{"compound": "ordered TlGaSTe0.5Se0.5", "space_group": "Pm", "method": "PET-MAD-S 1.6 (machine-learned potential)", "frequency of the lowest Γ-point optical mode (negative values denote imaginary frequencies) [cm^-1]": 34.42}